r²SCAN gives HoZnPO in R-3m a volume of the unit cell (hexagonal axes, 24 atoms) of 387.6 Å³.